Calculated properties

r2SCAN meta-GGA run on WFe2Pt in I-4m2 finished: log moment slope with log volume = 1.42, hydrostatic bulk modulus = 235 GPa
r2SCAN meta-GGA run on tetragonal HfMgSc₆ in P4/mmm finished: log moment slope with log volume = 1.18, hydrostatic bulk modulus = 56.9 GPa
r2SCAN meta-GGA run on orthorhombic Cu₂BiO₄ in Fddd finished: log moment slope with log volume = -0.20, hydrostatic bulk modulus = 78.9 GPa
r2SCAN meta-GGA run on monoclinic FeSc₂Si₂ in C2/m finished: log moment slope with log volume = 2.21, hydrostatic bulk modulus = 110 GPa
r2SCAN meta-GGA run on orthorhombic GaMn₃V₂ in Cmmm finished: log moment slope with log volume = 1.21, hydrostatic bulk modulus = 95.8 GPa
r2SCAN meta-GGA run on tetragonal Pt₂RhMn in P4/mmm finished: log moment slope with log volume = 0.60, hydrostatic bulk modulus = 223 GPa
r2SCAN meta-GGA run on tetragonal ScYAs in P4/nmm finished: log moment slope with log volume = 4.82, hydrostatic bulk modulus = 82.4 GPa
r2SCAN meta-GGA run on cubic Mn₄C in Pm-3m finished: log moment slope with log volume = 0.71, hydrostatic bulk modulus = 106 GPa